Compound & Space group & System & Method & Remark & Result \\
\hline
Mg2Ag6Al & P42/mnm, no. 136 & - & r2SCAN & - & worst-axis resistivity scaling figure of merit ρ_0 × λ 15.9 ×10⁻¹⁶ Ω m² \\
amorphous B35Si33Al32 oxynitride with 38% N & - & - & r2SCAN+rVV10 & a learned potential made the glass & longitudinal wave velocity 7.51 km/s; shear-wave velocity V_S 4.21 km/s \\
Y4Mg3Ru2 & P2/m, no. 10 & - & r2SCAN & - & ε′(633 nm) -3.7; imaginary part of the dielectric function at 633 nm 17 \\
Ba2SrO3 & P-3m1, no. 164 & - & r2SCAN & - & electron effective mass m* 0.52 m_0 \\
4H-silicon carbide & - & defect pair of carbon-site nitrogen and silicon-site magnesium & r2SCAN & - & transition level ε(1+/0) measured from the VBM 0.03 eV; transition level ε(0/1-) measured from the VBM 0.42 eV \\
Bi2ScAlO6 & R3 & +1.5% biaxial strain in the (0001) plane, other dimensions held & r2SCAN+D3(BJ) & - & minimum optical phonon frequency ω_min at the Γ point (imaginary modes negative) 71.36 cm-1; orientationally averaged electronic relative permittivity ε_r,∞ 5.459; directionally averaged long-wavelength refractive index 2.336; birefringence Δn (n_e − n_o) -0.068 \\
Rb2Mg(CO3)2 & R-3m, no. 166 & - & r2SCAN & - & bulk modulus 55 GPa \\
Ga3Sn5F19 & I4cm & - & r2SCAN & - & calculated smallest direct band-gap energy E_g,dir 4.41 eV; calculated electronic band gap E_g with SOC included 4.24 eV \\
Sr6Sc2Al4O15 & C2 & - & r2SCAN & - & Sc-site V_zz 3.14 ×10²¹ V/m²; Sc-site field-gradient asymmetry parameter 0.70; modulus of the scandium nuclear quadrupole coupling e²Qq/h 16.7 MHz; position of the highest-frequency peak in the scandium NQR spectrum 3.39 MHz \\
BaZnBi3 & Pmn21, no. 31 & - & r2SCAN+rVV10 & - & hyperbolic spectral bandwidth Δ(ħω) 0.00 eV; average imaginary part of the interband relative permittivity (800–2500 nm) 38 \\
Ba2CrSnO6 & I4/mmm, no. 139 & - & r2SCAN+U & - & C11 319 GPa; C12 87.5 GPa; C13 95.0 GPa; C33 283 GPa; C44 115 GPa; C66 98.7 GPa \\
ordered BeTe0.75Se0.25 & P-4m2, no. 115 & - & r2SCAN & - & rigidity modulus 45.3 GPa; elastic modulus 110 GPa; Poisson's ratio ν 0.21; calculated density 4.87 g cm⁻³; bulk modulus of elasticity 63.4 GPa; universal anisotropy 0.31 \\
ordered Ta0.2Nb0.8Mo & P4/mmm, no. 123 & - & r2SCAN & - & Ta 5d PDOS per atom integrated over occupied states 3.9; band center ε_5d − E_F of occupied Ta states -2.13 eV; Nb 4d PDOS per atom integrated over occupied states 4.1; band center ε_4d − E_F of occupied Nb states -2.10 eV; Mo 4d PDOS per atom integrated over occupied states 5.3; band center ε_4d − E_F of occupied Mo states -2.01 eV \\
Hf2CuAuGa2 & P3m1, no. 156 & - & r2SCAN & - & DOS(E_F) 0.24 per eV per atom \\
HgAsO3 & P-31m, no. 162 & - & r2SCAN shifted to the HSE06 gap & - & calculated absorption onset relative to the band gap 0.36 eV; direct-transition absorption onset at α = 10 × 10⁴ cm⁻¹ 4.02 eV; direct contribution to the absorption coefficient at 589 nm 0.00 per μm; ideal solar conversion efficiency of a 0.5 micron thick PV cell without phonon-assisted absorption 4.9 % \\
MgFe2SbO6 & P1 & - & r2SCAN+U & - & rigidity modulus 75.3 GPa; elastic modulus 197 GPa; Poisson's ratio ν 0.31; calculated density 5.43 g cm⁻³; bulk modulus of elasticity 173 GPa; universal anisotropy 0.22 \\
L21 Co2TiAl & - & - & r2SCANh & - & mean atomic volume 12.5 Å3/atom \\
CuMgMo2N3 & P1 & - & r2SCAN & - & formation energy per atom -0.67 eV atom⁻¹ \\
Zr4V2In3C3 & C2/c, no. 15 & - & r2SCAN & - & average net Bader charge per Zr atom 1.58 e; average net Bader charge per V atom 1.15 e; average net Bader charge per In atom -0.80 e; average net Bader charge per C atom -2.08 e \\
(011) CuPS surface & Pnma, no. 62 & - & r2SCAN+rVV10 & - & surface energy γ 0.63 J/m² \\
Hf12TiAl3 & P4/mmm, no. 123 & - & r2SCAN & - & plasma energy ħω_p 2.53 eV; rms Fermi velocity ⟨v_F²⟩^(1/2) 2.30 ×10⁵ m/s; interconnect figure of merit ρλ 18.8 ×10⁻¹⁶ Ω m²; ħω_p,min 2.11 eV; largest principal plasma frequency 2.72 eV; resistivity–mean free path product along the best axis 16.1 ×10⁻¹⁶ Ω m² \\
YInMo3O8 & R-3m, no. 166 & - & r2SCAN+rVV10 & - & formation energy per atom -2.33 eV atom⁻¹ \\
Sc7PS5 & Cmcm, no. 63 & - & r2SCAN & - & DOS(E_F) 0.47 per eV per atom \\
K2GeF6 & P-3m1 & - & r2SCAN & - & frequency of the most intense IR-active phonon 592 cm-1; intensity of the strongest IR band 567 km/mol; IR intensity summed over all modes 1631 km/mol; highest polar longitudinal optical phonon frequency 646 cm-1 \\